First-principles data

formula & space group & system & theory & result \\
\hline
SrIn$_{2}$I$_{8}$ & C2/m & - & r²SCAN+rVV10 & energy above the ground-state hull 33 meV per atom; E$_{coh}$ 2.66 eV/atom; crystal density 4.46 g/cm^3; ΔH$_{f}$ (incl. SOC) -0.932 eV/atom \\
Dy(OH)$_{2}$Cl & P2$_{1}$/m & holes & DFT-HSE06 & S at carrier concentration 1e+18 cm⁻³ and T = 300 K 593 μV/K; S at carrier concentration 1e+19 cm⁻³ and T = 300 K 396 μV/K; S at carrier concentration 1e+20 cm⁻³ and T = 300 K 209 μV/K; S at carrier concentration 1e+21 cm⁻³ and T = 300 K 78 μV/K \\